DFT results

strained cells' levels (r2SCAN, without spin-orbit coupling) predicts that sulvanite-type Cu$_3$NbTe$_4$ (temperature: 900, bands: hse06, carriers: electrons, doping: 19) has an electrons' deformation potential of 1.9 eV.
strained cells' levels (r2SCAN, without spin-orbit coupling) predicts that HfI$_2$ [P6$_3$/mmc, No. 194] (temperature: 600, bands: hse06, carriers: electrons, doping: 19) has an electrons' deformation potential of 2.2 eV.
strained cells' levels (r2SCAN, without spin-orbit coupling) predicts that AgZn$_2$AlTe$_4$ [I-42m, No. 121] has an electrons' deformation potential of 6.1 eV.
strained cells' levels (r2SCAN, without spin-orbit coupling) predicts that CuBeGaSe$_3$ [C222$_1$, No. 20] (temperature: 600, bands: hse06, carriers: electrons, doping: 19) has an electrons' deformation potential of 6.6 eV.